Simulation summary

| formula | symmetry | functional | result |
|---|---|---|---|
| monoclinic indium monoselenide | - | PBE+D3(BJ) | volume of the conventional unit cell (Z = 4) 205.9 Å³ |
| Pt4Ni | C2/m | DFT-PBEsol | unit cell volume 142.6 Å³; number of formula units Z 2; volume per atom 14.26 Å³ |
| CaCr2O4 | Pmmn | r2SCAN+rVV10 | cell volume V 321.7 Å³; number of atoms in the cell 28; volume per atom 11.49 Å³ |
| IrSi2 | Fm-3m | MACE-MPA-0 (machine-learned potential) | unit cell volume 188.6 Å³; number of atoms in the cell 12 |